1. La₃Rh₄Sn₄ (space group I-43m): r2SCAN σ_abs/V for a small spherical nanoparticle in water at λ = 400–700 nm 15 μm²/μm³, σ_abs/V for a small spherical nanoparticle in water at λ = 700–1350 nm 4.5 μm²/μm³
2. Eu2Cd2As3 (space group C2/m): r2SCAN+rVV10 σ_abs/V for a small spherical nanoparticle in water at λ = 400–700 nm 7.5 μm²/μm³, σ_abs/V for a small spherical nanoparticle in water at λ = 700–1350 nm 3.3 μm²/μm³
3. Ca2AgSn3 (space group Cm): r2SCAN σ_abs/V for a small spherical nanoparticle in water at λ = 400–700 nm 14 μm²/μm³, σ_abs/V for a small spherical nanoparticle in water at λ = 700–1350 nm 5.2 μm²/μm³
4. ScPdAuAl (space group F-43m): r2SCAN σ_abs/V for a small spherical nanoparticle in water at λ = 400–700 nm 28 μm²/μm³, σ_abs/V for a small spherical nanoparticle in water at λ = 700–1350 nm 4.0 μm²/μm³
5. Ca₂Ge₃Ir₄Sb (space group P-4m2): r2SCAN σ_abs/V for a small spherical nanoparticle in water at λ = 400–700 nm 21 μm²/μm³, σ_abs/V for a small spherical nanoparticle in water at λ = 700–1350 nm 5.5 μm²/μm³
6. Rh₅SnY₂Zn₂ (space group P4/mbm): r2SCAN σ_abs/V for a small spherical nanoparticle in water at λ = 400–700 nm 18 μm²/μm³, σ_abs/V for a small spherical nanoparticle in water at λ = 700–1350 nm 4.9 μm²/μm³
7. MgRu₂Sc₃ (space group P4/mmm): r2SCAN σ_abs/V for a small spherical nanoparticle in water at λ = 400–700 nm 17 μm²/μm³, σ_abs/V for a small spherical nanoparticle in water at λ = 700–1350 nm 7.3 μm²/μm³
8. CoMo₂Rh (space group Pmmm): r2SCAN σ_abs/V for a small spherical nanoparticle in water at λ = 400–700 nm 7.9 μm²/μm³, σ_abs/V for a small spherical nanoparticle in water at λ = 700–1350 nm 2.7 μm²/μm³
9. NiPZr (space group P-6m2): r2SCAN σ_abs/V for a small spherical nanoparticle in water at λ = 400–700 nm 13 μm²/μm³, σ_abs/V for a small spherical nanoparticle in water at λ = 700–1350 nm 5.7 μm²/μm³
10. AgBaGa₂Mg (space group Imm2): r2SCAN σ_abs/V for a small spherical nanoparticle in water at λ = 400–700 nm 16 μm²/μm³, σ_abs/V for a small spherical nanoparticle in water at λ = 700–1350 nm 6.2 μm²/μm³
11. Br₃FPd (space group C2/m): r2SCAN σ_abs/V for a small spherical nanoparticle in water at λ = 400–700 nm 30 μm²/μm³, σ_abs/V for a small spherical nanoparticle in water at λ = 700–1350 nm 6.1 μm²/μm³
12. Ba₃Pt₂Sb₃ (space group Cmcm): r2SCAN+rVV10 σ_abs/V for a small spherical nanoparticle in water at λ = 400–700 nm 18 μm²/μm³, σ_abs/V for a small spherical nanoparticle in water at λ = 700–1350 nm 5.2 μm²/μm³
13. MgRuY₂ (space group Pnma): r2SCAN σ_abs/V for a small spherical nanoparticle in water at λ = 400–700 nm 16 μm²/μm³, σ_abs/V for a small spherical nanoparticle in water at λ = 700–1350 nm 5.4 μm²/μm³
14. Ag₂CaMg₄ (space group Cmmm): r2SCAN σ_abs/V for a small spherical nanoparticle in water at λ = 400–700 nm 18 μm²/μm³, σ_abs/V for a small spherical nanoparticle in water at λ = 700–1350 nm 1.6 μm²/μm³
15. RhSc₃Te₂Zr₃ (space group P-62m): r2SCAN σ_abs/V for a small spherical nanoparticle in water at λ = 400–700 nm 16 μm²/μm³, σ_abs/V for a small spherical nanoparticle in water at λ = 700–1350 nm 4.3 μm²/μm³
16. CuPd₂Pt (space group Cmmm): r2SCAN σ_abs/V for a small spherical nanoparticle in water at λ = 400–700 nm 17 μm²/μm³, σ_abs/V for a small spherical nanoparticle in water at λ = 700–1350 nm 2.8 μm²/μm³
17. FeRh₂Sc (space group Fm-3m): r2SCAN σ_abs/V for a small spherical nanoparticle in water at λ = 400–700 nm 13 μm²/μm³, σ_abs/V for a small spherical nanoparticle in water at λ = 700–1350 nm 4.3 μm²/μm³
18. AuBa₂Rh (space group Amm2): r2SCAN σ_abs/V for a small spherical nanoparticle in water at λ = 400–700 nm 20 μm²/μm³, σ_abs/V for a small spherical nanoparticle in water at λ = 700–1350 nm 5.7 μm²/μm³
19. PtYZn₂ (space group Cmcm): r2SCAN σ_abs/V for a small spherical nanoparticle in water at λ = 400–700 nm 21 μm²/μm³, σ_abs/V for a small spherical nanoparticle in water at λ = 700–1350 nm 4.8 μm²/μm³
20. As₂Pb₂Sr (space group R-3m): r2SCAN+rVV10 σ_abs/V for a small spherical nanoparticle in water at λ = 400–700 nm 5.4 μm²/μm³, σ_abs/V for a small spherical nanoparticle in water at λ = 700–1350 nm 1.4 μm²/μm³
21. ScTe (space group P4/nmm): r2SCAN+rVV10 σ_abs/V for a small spherical nanoparticle in water at λ = 400–700 nm 11 μm²/μm³, σ_abs/V for a small spherical nanoparticle in water at λ = 700–1350 nm 14 μm²/μm³
22. IIrLa (space group P-3m1): r2SCAN+rVV10 σ_abs/V for a small spherical nanoparticle in water at λ = 400–700 nm 11 μm²/μm³, σ_abs/V for a small spherical nanoparticle in water at λ = 700–1350 nm 3.3 μm²/μm³
23. PSe₂Te₃Y₆ (space group C2/m): r2SCAN+rVV10 σ_abs/V for a small spherical nanoparticle in water at λ = 400–700 nm 23 μm²/μm³, σ_abs/V for a small spherical nanoparticle in water at λ = 700–1350 nm 11 μm²/μm³
24. Heusler Co2MnSb (space group Fm-3m): r2SCAN σ_abs/V for a small spherical nanoparticle in water at λ = 400–700 nm 6.4 μm²/μm³, σ_abs/V for a small spherical nanoparticle in water at λ = 700–1350 nm 10 μm²/μm³